First-principles data

LAK gives Ga4AlAs3Sb2 in Imm2 a conduction-band effective mass of 0.07 mₑ.